B₃Mo₃Ni (130) (space group Cmcm, No. 63), top layer 2 B, then Mo₂B
functional: DFT (r2SCAN)
WF: 4.85 eV

Ga₂ZnZr (space group P4/mmm, No. 123), neutral V(Zn) center, 32-atom host supercell, chemical potentials taken from the elemental phases
functional: DFT-PBEsol
remark: doubtful
E_form: 0.87 eV

BaIO₆Sc (space group P312, No. 149), in the BaGdO₆I lattice
functional: DFT-PBEsol
average distance from each atom to its closest neighbor: 2.047 angstrom
mean distance between the scandium site and the 6 closest atoms: 2.187 angstrom

Ba₂BiGaP (space group P2₁/m, No. 11)
functional: r2SCAN+rVV10
density of states at the Fermi energy: 0.42 per eV per atom

Ge₇Pb (space group I4̄2m, No. 121)
functional: hybrid DFT (HSE06)
theoretical band gap E_g: 0.00 eV

BaOs₂Si₂ (space group Pnma, No. 62)
functional: r2SCAN, with independent particles
film extinction coefficient at 193 nm: 1.61
n (film, λ = 193 nm): 1.72
film thickness required to reach an optical density of 3 at 193 nm: 67 nm

NbSnS2Se2 (space group P-6m2), at 2 GPa
functional: rVV10
min. optical phonon freq. at Γ (imag. as negative): 34.06 cm⁻¹

Cd₂MgTe₃ (space group Cc, No. 9)
functional: r2SCAN and r2SCAN+rVV10
remark: signs depend on the cell's orientation
electronic part of the linear electro-optic coefficient r33: 4.28 pm/V
electronic part of the linear electro-optic coefficient r21: 2.98 pm/V
electronic part of the linear electro-optic coefficient r62: 2.98 pm/V
electronic part of the linear electro-optic coefficient r11: -2.93 pm/V
electronic part of the linear electro-optic coefficient r23: -2.12 pm/V
electronic part of the linear electro-optic coefficient r42: -2.11 pm/V

GaNaS₃ (space group P2₁, No. 4)
functional: DFT (r2SCAN)
conduction-band density-of-states effective mass: 0.89 m_e
effective density of states for electrons at T = 300 K: 2.1e+19 per cm³
energy of the next conduction band above the lowest one: 0.82 eV
m_h: 1.1 m_e
hole DOS effective mass: 1.5 m_e
N_V (300 K): 4.8e+19 per cm³

KIn5Cl6 (space group C2/m)
functional: r2SCAN+rVV10
electric field gradient V_zz at K: 2.01 ×10²¹ V/m²
quadrupole asymmetry parameter for potassium: 0.35
unsigned quadrupole coupling constant (QCC) of K: 2.94 MHz
max. NQR freq. (K): 1.50 MHz

orthorhombic BaZnF₄(010) on a cubic KZnF₃(110) substrate
functional: r2SCAN+rVV10
work per unit area to separate the interface into two free surfaces: 0.653 J m⁻²
minimum distance across the interface d_min: 2.60 angstrom
interfacial dipole: -0.115 eV

CaIn₆Sc (space group P4/mmm, No. 123)
functional: DFT (r2SCAN)
C11: 81.1 GPa
C12: 37.3 GPa
C13: 35.5 GPa
C33: 85.6 GPa
C44: 27.8 GPa
C66: 26.2 GPa

In₃Sr₄ (space group R3̄, No. 148)
functional: DFT (r2SCAN)
shortest Sr–In bond length: 3.33 angstrom
Sr–Sr nearest-neighbor distance: 3.54 angstrom

LaBiOSe2 (space group P4/nmm), O vacancy
functional: r2SCAN+rVV10 with HSE06 band edges
remark: further charges may be stable; By its imaginary polar vibration the perfect crystal would distort at 0 K, and these numbers are for the undistorted form
(+1/+2) CTL above the VBM: 1.01 eV
(+1/+2) CTL below the CBM: 0.00 eV
(0/+1) CTL above the VBM: 1.01 eV
donor ionization energy (0/+1): 0.00 eV

Fe7Al3H2 (space group Cmmm)
functional: DFT (r2SCAN)
Bader partial charge averaged over Fe sites: -0.38 e
Bader partial charge averaged over Al sites: 1.16 e
Bader partial charge averaged over H sites: -0.42 e

MgZn2-type TiZn₂ (101̄0), top layer a half layer of Zn, then 2 Zn and Ti₂Zn
functional: DFT (r2SCAN)
surface energy γ: 1.79 J m⁻²

NaO₅V₂ (space group Pmmn, No. 59)
functional: HSE06+D3
remark: in its own antiferromagnetic order
net magnetization: 0.00 μB/atom

HfTa2ReOsB2 (space group Amm2)
functional: DFT (r2SCAN)
net magnetization: 0.00 μB/atom

Ni₂SiSr₂ (space group R3̄m, No. 166)
functional: r2SCAN+rVV10
energy above the convex hull: 27 meV per atom
cohesive energy of the solid: 4.08 eV per atom
crystal density: 4.24 g/cc

BaFe₂K₂MnO₆ (space group I4̄2d, No. 122)
functional: r2SCAN+U
net magnetization: 0.00 μB/atom

InS₃Sb₃Te₃ (space group Pm, No. 6), in the BiSb₃S₃Te₃ lattice
functional: r2SCAN0
theoretical band gap E_g: 1.19 eV

AlCaMg (space group Imma, No. 74)
functional: DFT (r2SCAN)
R(450 nm): 57 %
R(550 nm): 65 %
R(633 nm): 70 %
R(650 nm): 69 %

4H-silicon carbide, In(C) center, Wyckoff position 2b at (1/3, 2/3, 0.44)
functional: hybrid DFT (HSE06)
remark: further charges may be stable
(+2/+3) CTL above the VBM: 0.44 eV
(+2/+3) CTL below the CBM: 2.70 eV
(+1/+2) CTL above the VBM: 1.02 eV
(+1/+2) CTL below the CBM: 2.12 eV
(0/+1) CTL above the VBM: 1.65 eV
donor ionization energy (0/+1): 1.49 eV

Ag₃Ca₂Sn₄ (space group Fmmm, No. 69)
functional: DFT (r2SCAN)
electric field gradient V_zz at Ca: -0.73 ×10²¹ V/m²
quadrupole asymmetry parameter for calcium: 0.84
unsigned quadrupole coupling constant (QCC) of Ca: 0.722 MHz
max. NQR freq. (Ca): 0.143 MHz
electric field gradient V_zz at Sn: -8.07 ×10²¹ V/m²
quadrupole asymmetry parameter for tin: 0.36